{"formula": "Sr2Pt2Cd", "sg": "Immm, No. 71", "xc": "r2SCAN", "states at Fermi level with spin-orbit coupling [per eV per atom]": 0.45}
{"formula": "calcium orthostannate", "sg": "Pbam, No. 55", "xc": "r2SCAN", "net magnetic moment [μB/atom]": 0.00}
{"formula": "CuAl2SbO6", "sg": "P3", "xc": "r2SCAN+rVV10", "net magnetic moment [μB/atom]": 0.00}
{"formula": "MgZrCl6", "sg": "P-31c, No. 163", "case": "300 K", "xc": "r2SCAN+rVV10", "frequency below which heat is carried (50%) [cm-1]": 39, "frequency below which heat is carried (90%) [cm-1]": 83}
{"formula": "Ca4OCl6", "sg": "P63mc, No. 186", "case": "300 K", "xc": "r2SCAN", "lattice thermal conductivity within one 100 nm grain (a) [W/(m K)]": 0.89, "lattice thermal conductivity within one 100 nm grain (b) [W/(m K)]": 0.89, "lattice thermal conductivity within one 100 nm grain (c) [W/(m K)]": 1.0}
{"formula": "GeSi2As3", "sg": "C2/m, No. 12", "case": "Se-on-As substitution, 4i site at (0.04, 0, 0.33)", "xc": "r2SCAN+rVV10 with HSE06 band edges", "unpaired electrons (charge +1)": 0.00, "unpaired electrons (charge 0)": 1, "unpaired electrons (charge -1)": 0.00}
{"formula": "CuInSe2(101) covered by Te(10-10)", "xc": "r2SCAN+rVV10 with HSE06 band edges", "valence offset (film less substrate) [eV]": 0.541, "conduction offset (film less substrate) [eV]": 0.212}
{"formula": "Co(AsF3)2(AsF6)2", "sg": "P21/c, No. 14", "xc": "r2SCAN+U+rVV10", "computed least direct gap [eV]": 4.13}
{"formula": "Ba2Au3InBi4", "sg": "P-4m2, No. 115", "xc": "r2SCAN+rVV10", "bulk modulus [GPa]": 56}
{"formula": "TiN(001) on rock salt-structured TaC(001)", "xc": "r2SCAN+rVV10", "work of separation [J/m²]": 1.28, "work of adhesion (at most twice the metal's surface energy) [J/m²]": 1.28, "contact angle [degrees]": 106, "spacing [Å]": 2.45}
{"formula": "PbZr0.75Hf0.25O3", "sg": "Pbam", "case": "random alloy", "xc": "HSE06", "gaps to the conduction edge at other points (zone-boundary point k = (0.5, 0, 0)) [eV]": 4.09}
{"formula": "GeSi3", "sg": "R3m, No. 160", "case": "(0001) biaxial strain, ε = +0.8%", "xc": "r2SCAN", "lattice constant a [Å]": 3.914, "lattice constant c [Å]": 18.96, "density [g/cm³]": 3.107, "mean distance to the nearest neighbour [Å]": 2.372, "shortest distance from Si to its first shell of neighbours [Å]": 2.352, "longest distance from Si to its first shell of neighbours [Å]": 2.406}
{"formula": "Cd2GeP4", "sg": "Pnma", "case": "neutral Ge vacancy, Ge-rich", "xc": "r2SCAN", "formation energy [eV]": 1.61}
{"formula": "CrNi2Pt", "sg": "I-4m2, No. 119", "xc": "r2SCAN", "formation energy [eV/atom]": -0.16}
{"formula": "La2Pt", "sg": "Pnma", "xc": "r2SCAN", "mean Bader charge (La) [e]": 1.15, "mean Bader charge (Pt) [e]": -2.31}
{"formula": "Ti4Co7Si6", "sg": "Im-3m, No. 229", "xc": "r2SCAN", "elastic constant (C11) [GPa]": 356, "elastic constant (C12) [GPa]": 132, "elastic constant (C44) [GPa]": 146}
{"formula": "CaMgSn", "sg": "F-43m, No. 216", "xc": "HSE06", "computed least direct gap [eV]": 1.79}
{"formula": "LaEu2Pt3Pb3", "sg": "Amm2", "xc": "r2SCAN", "states at the Fermi level per eV per atom of its element (La 5d)": 0.75, "states at the Fermi level per eV per atom of its element (La 4f)": 0.093, "states at the Fermi level per eV per atom of its element (Eu 5d)": 0.55, "states at the Fermi level per eV per atom of its element (Eu 4f)": 1.61, "states at the Fermi level per eV per atom of its element (Pt 5d)": 0.23, "states at the Fermi level per eV per atom of its element (Pb 6s)": 0.024}
{"formula": "Ag2Zn5Al", "sg": "Pbam", "case": "+1% biaxial strain in the (010) plane", "xc": "PBEsol", "volume [Å³/atom]": 15.0}
{"formula": "Ce2SbON", "sg": "I-4m2, No. 119", "case": "121Sb Mössbauer resonance", "xc": "r2SCAN", "isomer shift against InSb (Sb) [mm/s]": 0.25, "quadrupole coupling (Sb) [mm/s]": 4.27, "field gradient Vzz (Sb) [×10²¹ V/m²]": -9.75, "field gradient's asymmetry (Sb)": 0.00}
{"formula": "LaNi4B", "sg": "P6/mmm, No. 191", "xc": "r2SCAN", "vibrational free energy (50 K) [meV/atom]": 42, "vibrational free energy (100 K) [meV/atom]": 39, "vibrational free energy (200 K) [meV/atom]": 23, "vibrational free energy (298 K) [meV/atom]": -2, "vibrational free energy (600 K) [meV/atom]": -121, "vibrational free energy (1000 K) [meV/atom]": -337}
{"formula": "Tb2CuGe4O12", "sg": "P-1, No. 2", "case": "(010) surface, terminated by O over Ge, O and O, from the bulk band edges", "xc": "r2SCAN", "remark": "4f levels left out", "surface electron affinity [eV]": 5.56}
{"formula": "C10H18N4O4S3", "sg": "P-1, No. 2", "xc": "r2SCAN+rVV10 shifted to the HSE06 gap", "refractive index at long wavelengths": 1.71, "electronic permittivity": 2.91, "refractive index at 589 nm": 1.73, "birefringence at long wavelengths": 0.125, "birefringence at 589 nm": 0.135, "Abbe number": 36}
{"formula": "α-terbium sesquisulfide", "case": "300 K", "xc": "r2SCAN", "frequency below which heat is carried (50%) [cm-1]": 51, "frequency below which heat is carried (90%) [cm-1]": 127}